Calculated properties

When Al3CN3Si [P3m1] is calculated with r²SCAN, the total magnetic moment per atom is 0.0 μB/atom.
We ran HSE06 on electrons in Tb3WB7 [Cmcm] and found that its maximum power factor divided by relaxation time at 300 K is 7.6 ×10¹⁰ W/(m K² s), its maximum power factor divided by relaxation time at 600 K is 16 ×10¹⁰ W/(m K² s) and its maximum power factor divided by relaxation time at 900 K is 14 ×10¹⁰ W/(m K² s).
We ran r²SCAN on the (31-1) surface of Sr2InTaO6 [C2/m] (ending in O over O and O) and found that its calculated band gap at the surface is 3.14 eV.
When HfPd4Sc3 [R-3m] is calculated with r²SCAN, the DOS(E_F) is 0.63 per eV per atom.
We ran r2SCAN+U on Ag7Mg7Fe3AlO3F27 [P3] and found that its average volume per atom is 12 Å³/atom.
When TaFe2Ni2Zn [P-4m2] (2 + 2 superlattice) is calculated with MACE-MPA-0 (machine-learned potential), the incompressibility is 179 GPa.
We ran HSE06 on a neutral V_Te center in BHf2Te [R-3m] (vs. pure elements, 28 atoms/cell) (remark: doubtful: it includes the strain energy of another functional's geometry) and found that its E_f is 2.7 eV.
We ran r2SCAN+rVV10 on BO9Sm3W [P63] (remark: 4f moments left out) and found that its total magnetic moment per atom is 0.0 μB/atom.
When Co3Si [P63/mmc] (+2.4% [0001] uniaxial strain) is calculated with HISS, the lowest q = 0 optical phonon frequency ν_opt (minus sign if imaginary) is -420.3 1/cm.
We ran r²SCAN on As2CaLaRh5 [P4/mmm] and found that its bare intraband plasma frequency ħω_p is 3.80 eV, its minimum Drude plasma frequency over polarization directions is 3.50 eV, its energy of the lowest plasmon mode is 12.10 eV, its plasmonic quality factor −ε_1/ε_2 at 633 nm is 0.39, its solar absorptance α_s (opaque) is 40 % and its VLT (10 nm film) is 28 %.
When SrAgZn2In [Imm2] is calculated with r²SCAN, the (ρλ)_max (worst transport axis) is 16.3 ×10⁻¹⁶ Ω m².
When Al5Co4Nb [P4/mmm] is calculated with LDA (remark: doubtful: it includes the strain energy of another functional's geometry), the heat of formation is -0.6 eV atom⁻¹.
We ran r²SCAN on C2CoTm [Amm2] and found that its (ρλ)_max (worst transport axis) is 31.8 ×10⁻¹⁶ Ω m².
When AuCeFrTe3 [Cmcm] is calculated with r2SCAN+rVV10, the energy above the convex hull is 5 meV atom⁻¹, the mass density is 7.21 g/cm^3 and the heat of formation with spin-orbit effects included is -1.133 eV atom⁻¹.
We ran r²SCAN on La5RhZn2 [Pbam] and found that its principal component of the electric field gradient at the rhodium site is 23.0 ×10²¹ V/m², its EFG asymmetry parameter η at the Rh site is 0.26, its principal component of the electric field gradient at the zinc site is 3.40 ×10²¹ V/m², its EFG asymmetry parameter η at the Zn site is 0.25, its magnitude of C_Q(Zn) is 10.0 MHz and its highest Zn NQR frequency is 2.97 MHz.
We ran GGA-PBEsol on MoPd9Ta2 [P4/mmm] (remark: doubtful) and found that its total magnetic moment per atom is 0.3 μB/atom.